Calculations on Au2Pd2In (C2/m) (on the lattice of Au2Cu2In) with r²SCAN (remark: doubtful) yield an unscreened plasma energy averaged over polarisation directions of 7.791 eV.